Calculations on MgBi2 (Cmcm) with r2SCAN+rVV10 yield an average QTAIM charge of Mg of 1.51 e and an average QTAIM charge of Bi of -0.76 e. Calculations on Fe2 Se2 Tl1(100) (I4/mmm) (d_slab = 3.6 Å) with PBEsol yield a mean distance to the closest neighbouring atom of 2.499 Å, a slab thickness between the outermost nuclei of 2.082 Å and a shortest nearest-neighbor distance of 2.297 Å. With r2SCAN, we obtain for Ba3Pd3Cu (C2/m) a Ba 5p PDOS per atom integrated over occupied states of 6.0, an occupied Ba 5p band center relative to the Fermi level of -13.94 eV, a Pd 4d PDOS per atom integrated over occupied states of 9.7, an occupied Pd 4d band center relative to the Fermi level of -2.59 eV, a Cu 3d PDOS per atom integrated over occupied states of 9.8 and an occupied Cu 3d band center relative to the Fermi level of -2.57 eV. Calculations on ordered Zr0.5Ti1.5CS (P3m1) with HISS yield a N(E) within ~0.4 eV of EF of 0.224 states/eV per atom.